Calculations on electrons as charge carriers in sodium selenate [Fddd] with HSE06+SOC yield a maximum power factor per unit relaxation time (PF/τ) at 300 K of 3.0 ×10¹⁰ W/(m K² s), a maximum power factor per unit relaxation time (PF/τ) at 600 K of 8.2 ×10¹⁰ W/(m K² s) and a maximum power factor per unit relaxation time (PF/τ) at 900 K of 15 ×10¹⁰ W/(m K² s).
With HSE06+SOC, we obtain for electrons in MgGa2SnAs4 [I-42m] a maximum power factor per unit relaxation time (PF/τ) at 300 K of 3.7 ×10¹⁰ W/(m K² s), a maximum power factor per unit relaxation time (PF/τ) at 600 K of 14 ×10¹⁰ W/(m K² s) and a maximum power factor per unit relaxation time (PF/τ) at 900 K of 31 ×10¹⁰ W/(m K² s).
With HSE06+SOC, we obtain for electrons as charge carriers in cadmium diphosphide [I4122] a maximum power factor per unit relaxation time (PF/τ) at 300 K of 4.7 ×10¹⁰ W/(m K² s), a maximum power factor per unit relaxation time (PF/τ) at 600 K of 16 ×10¹⁰ W/(m K² s) and a maximum power factor per unit relaxation time (PF/τ) at 900 K of 32 ×10¹⁰ W/(m K² s).
With HSE06+SOC, we obtain for electrons as charge carriers in AgBSe2 [P-1] a maximum power factor per unit relaxation time (PF/τ) at 300 K of 4.4 ×10¹⁰ W/(m K² s), a maximum power factor per unit relaxation time (PF/τ) at 600 K of 14 ×10¹⁰ W/(m K² s) and a maximum power factor per unit relaxation time (PF/τ) at 900 K of 23 ×10¹⁰ W/(m K² s).
Calculations on hole-type charge carriers in CdO2Zn [P-4m2] with HSE06+SOC yield a maximum power factor per unit relaxation time (PF/τ) at 300 K of 13 ×10¹⁰ W/(m K² s), a maximum power factor per unit relaxation time (PF/τ) at 600 K of 44 ×10¹⁰ W/(m K² s) and a maximum power factor per unit relaxation time (PF/τ) at 900 K of 76 ×10¹⁰ W/(m K² s).
With HSE06+SOC, we obtain for hole-type charge carriers in Au2MgO4Pt [P2/m] a maximum power factor per unit relaxation time (PF/τ) at 300 K of 4.3 ×10¹⁰ W/(m K² s), a maximum power factor per unit relaxation time (PF/τ) at 600 K of 12 ×10¹⁰ W/(m K² s) and a maximum power factor per unit relaxation time (PF/τ) at 900 K of 28 ×10¹⁰ W/(m K² s).
With r2SCAN+SOC, we obtain for electrons as charge carriers in HgO2Sr [R-3m] a highest power factor normalised by the relaxation time at 300 K with a Seebeck coefficient of magnitude no less than 100 microvolts per K of 4.2 ×10¹⁰ W/(m K² s).
With HSE06+SOC, we obtain for holes in Pt2S3 [R-3m] a maximum power factor per unit relaxation time (PF/τ) at 300 K of 0.52 ×10¹⁰ W/(m K² s), a maximum power factor per unit relaxation time (PF/τ) at 600 K of 2.0 ×10¹⁰ W/(m K² s) and a maximum power factor per unit relaxation time (PF/τ) at 900 K of 4.3 ×10¹⁰ W/(m K² s).
Calculations on electrons as charge carriers in CaH4Rb2 [I4/mmm] with r2SCAN+SOC yield a maximum power factor per unit relaxation time (PF/τ) at 300 K of 17 ×10¹⁰ W/(m K² s), a maximum power factor per unit relaxation time (PF/τ) at 600 K of 35 ×10¹⁰ W/(m K² s) and a maximum power factor per unit relaxation time (PF/τ) at 900 K of 57 ×10¹⁰ W/(m K² s).
With HSE06+SOC, we obtain for electrons as charge carriers in GaO6SbSn [P-31c] a maximum power factor per unit relaxation time (PF/τ) at 300 K of 2.0 ×10¹⁰ W/(m K² s), a maximum power factor per unit relaxation time (PF/τ) at 600 K of 5.5 ×10¹⁰ W/(m K² s) and a maximum power factor per unit relaxation time (PF/τ) at 900 K of 9.8 ×10¹⁰ W/(m K² s).
With HSE06+SOC, we obtain for hole-type charge carriers in Cu2GeO3 [Imm2] a maximum power factor per unit relaxation time (PF/τ) at 300 K of 8.6 ×10¹⁰ W/(m K² s), a maximum power factor per unit relaxation time (PF/τ) at 600 K of 21 ×10¹⁰ W/(m K² s) and a maximum power factor per unit relaxation time (PF/τ) at 900 K of 25 ×10¹⁰ W/(m K² s).
With r2SCAN+SOC, we obtain for electrons as charge carriers in NaClO4·2H2O [P-1] a maximum power factor per unit relaxation time (PF/τ) at 300 K of 3.2 ×10¹⁰ W/(m K² s), a maximum power factor per unit relaxation time (PF/τ) at 600 K of 8.8 ×10¹⁰ W/(m K² s) and a maximum power factor per unit relaxation time (PF/τ) at 900 K of 16 ×10¹⁰ W/(m K² s).
With r2SCAN+SOC, we obtain for hole-type charge carriers in Ba3O9Sn2Zr [P-3m1] a maximum power factor per unit relaxation time (PF/τ) at 300 K of 33 ×10¹⁰ W/(m K² s), a maximum power factor per unit relaxation time (PF/τ) at 600 K of 54 ×10¹⁰ W/(m K² s) and a maximum power factor per unit relaxation time (PF/τ) at 900 K of 62 ×10¹⁰ W/(m K² s).
Calculations on hole-type charge carriers in AsLaSrTe [R3m] with r2SCAN+SOC (remark: The undoped crystal's own electrons and holes change the coefficient by 10 μV/K or more up to 10¹⁸ per cm³ at 900 K, and the second set's often at heavier doping and lower temperature too. Those values hang on the gap, and on giving electrons and holes the same relaxation time. r2SCAN usually makes a gap too narrow. HSE06 gives these bands a gap of 1.12 eV) yield a highest power factor normalised by the relaxation time at 600 K with a Seebeck coefficient of magnitude no less than 100 microvolts per K of 16 ×10¹⁰ W/(m K² s).
With HSE06+SOC, we obtain for electrons as charge carriers in Ag3PSe4 [Pmn21] a maximum power factor per unit relaxation time (PF/τ) at 300 K of 3.4 ×10¹⁰ W/(m K² s), a maximum power factor per unit relaxation time (PF/τ) at 600 K of 11 ×10¹⁰ W/(m K² s) and a maximum power factor per unit relaxation time (PF/τ) at 900 K of 20 ×10¹⁰ W/(m K² s).
With r2SCAN+SOC, we obtain for electrons in CsYCdSe3 [Cmcm] a highest power factor normalised by the relaxation time at 300 K with a Seebeck coefficient of magnitude no less than 100 microvolts per K of 7.4 ×10¹⁰ W/(m K² s).